[HSE06] NaLi2F3 (P-62m, #189): computed E_gap = 8.4 eV
[DD-r²SCANH with spin-orbit coupling] Pb3Zn3WO6(PO4)2 (P321, #150): computed E_gap = 5.3 eV
[HSE06] K16O7(O2) (Immm, #71): computed E_gap = 3.1 eV
[HSE06] Li3AuSe2 (Ibam): computed E_gap = 2.9 eV